| Formula | Space group | Case | Functional | Remark | Result | experimental value |
|---|---|---|---|---|---|---|
| LaKS$_2$ | R$\bar{3}$m, #166 | potassium on the lanthanum site | r2SCAN+rVV10 with HSE06 band edges | - | no-phonon line energy for electron trapping by the defect in charge state -1 2.35 eV; Franck–Condon relaxation energy on electron trapping by the -1 charge state 0.62 eV; average phonon energy for electron capture in charge state -1 23 meV; lower limit of the Huang-Rhys parameter for electron capture at q = -1 27.0; classical ΔE$_b$ for nonradiative electron capture at charge -1 1.22 eV; free-to-bound emission peak (radiative electron capture, initial q = -1) 1.73 eV | - |
| ZnSnSbAs | Cc | As on Sb's site, in the growth that favours it most | r2SCAN+rVV10 with HSE06 band edges | - | formation energy ΔE$_f$ with the Fermi level at the center of the bandgap 0.03 eV | - |
| Mg$_2$SiO$_4$ | Fd$\bar{3}$m, #227 | - | LDA+U | - | computed band gap 5.08 eV | Mg2SiO4 (forsterite, Pnma): band gap 8.4 eV (single crystal) |
| ZnHg$_4$Se$_2$Te$_3$ | R3m, #160 | - | PET-OMat-S+D3(BJ) (machine-learned potential) | - | elastic constant C$_{44}$ 12.64 GPa; Poisson's ratio ν$_H$ in the Hill approximation 0.360; longitudinal wave velocity of the polycrystalline aggregate 2.858 km/s; S-wave velocity of the polycrystalline material 1.338 km/s; θ$_D$^el 142.0 K | - |
| inverse perovskite Ba3PbO | Pm-3m | - | r2SCAN+rVV10 | only rough, in a semimetal | intermediate principal plasma energy normalized to the largest 1 | - |
| MgMnI4 | C2/m | - | r2SCAN+U+rVV10 | - | b-axis hole effective mass 0.40 m₀; effective mass of holes at an angle of 21° to [10$\bar{1}$] 8.9 m₀; effective mass of holes at an angle of 22° to [101] 26 m₀ | - |
| TaTiO$_4$ | Cmmm, #65 | - | r2SCAN | - | V/N 11.3 Å³/atom | - |
| In$_2$Sr$_2$O$_2$S$_3$ | C2/m, #12 | - | r2SCAN | - | average In-site bond length (first coordination sphere) 2.064 angstrom | - |
| Co$_4$BaGe$_6$ | I$\bar{4}$2m, #121 | - | r2SCAN | - | Ba-5d N(E$_F$) per eV per Ba atom 0.20; Co-3d N(E$_F$) per eV per Co atom 0.70; Ge-4s N(E$_F$) per eV per Ge atom 0.018; Ge-4p N(E$_F$) per eV per Ge atom 0.20 | - |
| Mg5ZnIn4 | P4/mmm | - | r2SCAN | - | absorption cross section per unit volume of a small sphere in water from 400 to 700 nm 5.9 μm²/μm³; absorption cross section per unit volume of a small sphere in water from 700 to 1350 nm 2.3 μm²/μm³ | - |
| NiSi$_2$P$_3$ | Imm2, #44 | +1.5% [001] uniaxial strain | r2SCAN | - | longest Si–X distance (X = first-shell neighbor) 2.275 angstrom; average transverse strain -0.475 % | - |
| NiTaGe | P4/nmm, #129 | - | r2SCAN | - | formation energy per atom -0.39 eV atom⁻¹ | - |